DFT-r2SCAN run on Sc₂O₃ (Pbcn) finished: volume of the unit cell (Z = 4) = 225.6 Å³
PET-OMat-S (machine-learned potential) run on Ir₂Cu₂Rh (C2/m) finished: volume of the unit cell (Z = 2) = 136.0 Å³